tetragonal Ir4MnSc3 [P4/mmm] | r²SCAN | unsigned on-site spin magnetic moment (Mn, w/ SOC) 3.96 μB
monoclinic Th2CeLi3Te6 [C2/m] | r2SCAN+rVV10 | unsigned on-site spin magnetic moment (Ce, w/ SOC) 1.09 μB
Ni14IrGe [Amm2] | r²SCAN | unsigned on-site spin magnetic moment (Ir, w/ SOC) 0.34 μB | net spin moment with SOC 9.85 μB per formula unit
tetragonal Sn2CdCe [P4/mmm] | r²SCAN | unsigned on-site spin magnetic moment (Ce, w/ SOC) 0.89 μB
Ru2IrO6 [P321] | r²SCAN | unsigned on-site spin magnetic moment (Ir, w/ SOC) 0.12 μB | net spin moment with SOC 0.69 μB per formula unit
monoclinic PuMgNa2Cl8 [P2/m] | r2SCAN+rVV10 | unsigned on-site spin magnetic moment (Pu, w/ SOC) 3.66 μB | net spin moment with SOC 3.84 μB per formula unit
triclinic CoOs(NH3)6(SCN)6 [P-1] | r2SCAN+rVV10 | unsigned on-site spin magnetic moment (Os, w/ SOC) 0.51 μB
trigonal Ce2PH2I [P-3m1] | r²SCAN | unsigned on-site spin magnetic moment (Ce, w/ SOC) 0.91 μB